DFT results

crystal, space group, theory, elastic stiffness C11 [GPa], elastic stiffness C12 [GPa], elastic stiffness C13 [GPa], elastic stiffness C22 [GPa], elastic stiffness C23 [GPa], elastic stiffness C33 [GPa]
YWN3, Ama2, r²SCAN, 325, 113, 86.5, 203, 72.0, 182